{"compound": "Zn5S4Se", "space_group": "R3m", "method": "PET-MAD-S 1.6 (machine-learned potential)", "unit cell volume (hexagonal axes, 30 atoms) [Å³]": 606.3}
{"compound": "Ba₃LaNb₃O₁₂", "space_group": "P-1", "method": "r2SCAN", "unit cell volume (38 atoms) [Å³]": 540.7}
{"compound": "Fe2TiO5", "space_group": "Cmcm", "method": "r2SCAN+U", "cell volume (32 atoms) [Å³]": 366.7}
{"compound": "Cl₃FeRb", "space_group": "C2/c", "method": "r2SCAN+U", "conventional cell volume (20 atoms) [Å³]": 526.4}
{"compound": "Ni₆Rh₃Sc₂Y", "space_group": "C2/m", "method": "HSE12", "remark": "doubtful: it relaxed to a cell whose proportions differ from the given one's by over 8%", "volume of the unit cell [Å³]": 347.9, "number of formula units Z": 2}
{"compound": "C₂Hf₂In₂Ti₃V", "space_group": "Fmmm", "method": "PBEsol", "unit-cell volume (Z = 4) [Å³]": 621.3, "volume per atom [Å³]": 15.53}
{"compound": "zinc-blende GeSi", "method": "PET-OMat-S (machine-learned potential)", "conventional cell volume [Å³]": 175.6, "number of formula units Z": 4, "volume per atom [Å³]": 21.95}
{"compound": "GeMg₂P₄Sn", "space_group": "I-4", "method": "MACE-MPA-0 (machine-learned potential)", "unit-cell volume [Å³]": 380.2, "number of formula units Z": 2}